Compound; Symmetry; Theory; Result; measured
rhombohedral Na2PbNiCl6; R3, #146; r²SCAN+U+rVV10; "E_hull 68 meV/atom; mass density 3.60 g/cm³; E_form (SOC) -1.466 eV atom⁻¹"; -
Na2PbZnF8; Cmmm; r2SCAN; "E_hull 48 meV/atom; energy of cohesion 3.66 eV atom⁻¹; mass density 4.62 g/cm³; E_form (SOC) -2.508 eV atom⁻¹"; -
tetragonal Sn2O(SO4); P-421c, #114; r2SCAN; "E_hull 164 meV/atom; energy of cohesion 4.41 eV atom⁻¹; mass density 4.29 g/cm³; E_form (SOC) -1.446 eV atom⁻¹"; density 4.35 g/cm³ (calculated from X-ray cell)
monoclinic CdFe(SO4)2; C2/m, #12; r²SCAN+U; "E_hull 0.0 meV/atom; mass density 4.04 g/cm³"; -
Rb2Se2S; Cmc21; r²SCAN+rVV10; "E_hull 32 meV/atom; energy of cohesion 2.97 eV atom⁻¹; mass density 3.69 g/cm³"; -
ZnPdScO4; C2/c; r2SCAN; "E_hull 84 meV/atom; energy of cohesion 4.96 eV atom⁻¹; mass density 5.69 g/cm³"; -
rhombohedral CaTcF6; R-3, #148; r2SCAN; "E_hull 0.0 meV/atom; energy of cohesion 4.86 eV atom⁻¹; mass density 3.27 g/cm³"; -
orthorhombic TlAlOS; Pca21, #29; r²SCAN+rVV10; "E_hull 66 meV/atom; energy of cohesion 4.80 eV atom⁻¹; mass density 5.83 g/cm³; E_form (SOC) -1.760 eV atom⁻¹"; -
triclinic SbI2F6; P-1, #2; r²SCAN+rVV10; "E_hull 0.0 meV/atom; energy of cohesion 3.14 eV atom⁻¹; mass density 4.67 g/cm³; E_form (SOC) -1.917 eV atom⁻¹"; -
monoclinic Co4(C2O4)(PO4)2·2H2O; P21/c, #14; r²SCAN+U+rVV10; "E_hull 36 meV/atom; mass density 3.57 g/cm³"; -
orthorhombic Na5CoH8; Cmmm, #65; r2SCAN; "E_hull 49 meV/atom; energy of cohesion 2.31 eV atom⁻¹; mass density 1.67 g/cm³"; -
monoclinic Sr2Ca2IrO6; C2, #5; r2SCAN; "E_hull 21 meV/atom; energy of cohesion 5.47 eV atom⁻¹; mass density 5.95 g/cm³; E_form (SOC) -2.585 eV atom⁻¹"; -
monoclinic C12H14CuN4O4; P21, #4; r²SCAN+rVV10; "E_hull 204 meV/atom; energy of cohesion 4.85 eV atom⁻¹; mass density 1.72 g/cm³"; -
Ag3FeBr6; P21; r²SCAN+U+rVV10; "E_hull 50 meV/atom; mass density 5.20 g/cm³"; -
orthorhombic K2SrCuCl5; Cmc21, #36; r²SCAN+rVV10; "E_hull 33 meV/atom; energy of cohesion 3.72 eV atom⁻¹; mass density 2.84 g/cm³"; -
hexagonal Ga2(SeO3)3; P63/m, #176; r2SCAN; "E_hull 0.0 meV/atom; energy of cohesion 4.01 eV atom⁻¹; mass density 3.49 g/cm³"; -
CsTi2Cl7; P2/c; r²SCAN+U+rVV10; "E_hull 0.0 meV/atom; mass density 3.06 g/cm³"; -
C4H8Li2N8O10; P-1; r²SCAN+rVV10; "E_hull 493 meV/atom; energy of cohesion 4.26 eV atom⁻¹; mass density 1.95 g/cm³"; -
Na2CaPbCl8; P2/m; r²SCAN+rVV10; "E_hull 67 meV/atom; energy of cohesion 3.26 eV atom⁻¹; mass density 2.99 g/cm³; E_form (SOC) -1.732 eV atom⁻¹"; -
triclinic C20H26N4O6; P-1, #2; r²SCAN+rVV10; "E_hull 137 meV/atom; energy of cohesion 4.81 eV atom⁻¹; mass density 1.42 g/cm³"; -
K3Tl2GaBr6; C2/m; r²SCAN+rVV10; "E_hull 63 meV/atom; energy of cohesion 2.98 eV atom⁻¹; mass density 4.29 g/cm³; E_form (SOC) -1.333 eV atom⁻¹"; -
triclinic NaPbP3O9; P-1, #2; r2SCAN; "E_hull 0.0 meV/atom; energy of cohesion 5.10 eV atom⁻¹; mass density 4.16 g/cm³; E_form (SOC) -2.243 eV atom⁻¹"; -
Cs2ZrW3O12; C2; r2SCAN; "E_hull 0.0 meV/atom; energy of cohesion 6.25 eV atom⁻¹; mass density 6.32 g/cm³; E_form (SOC) -2.628 eV atom⁻¹"; -
TlNiSbCl6; P312; r²SCAN+U+rVV10; "E_hull 65 meV/atom; mass density 3.84 g/cm³; E_form (SOC) -0.975 eV atom⁻¹"; -